DFT results

## AlNb₃(PO₄)₆ in R3, no. 146
DFT-r2SCAN results
volume of the unit cell (hexagonal axes): 1412 Å³
number of formula units Z: 3
volume per atom: 13.84 Å³

## ZnZrN in P4/nmm, no. 129
DFT-r2SCAN results
unit cell volume: 997.6 Å³
number of atoms in the cell: 78

## PbGeSi14 in P-42m
GFN1-xTB (tight binding) results
unit-cell volume (Z = 1): 370.0 Å³

## MnB₂O₄ in I-4, no. 82
r2SCAN+U+rVV10 results
volume of the unit cell: 121.4 Å³
number of atoms in the cell: 14

## Y₂Cr₄Co₃C₃ in C2/c, no. 15
DFT-r2SCAN results
cell volume V (48 atoms): 607.7 Å³
volume per atom: 12.66 Å³

## antimony selenide in P2₁/c, no. 14
r2SCAN+rVV10 results
conventional cell volume: 573.0 Å³
number of atoms in the cell: 20

## Li3NiNCl in Imm2
DFT-PBEsol results
conventional cell volume: 191.6 Å³
number of formula units Z: 2

## Mn₃CdN in Pm-3m, no. 221
DFT-r2SCAN results
remark: not the ground state
cell volume: 66.43 Å³
number of formula units Z: 1
volume per atom: 13.29 Å³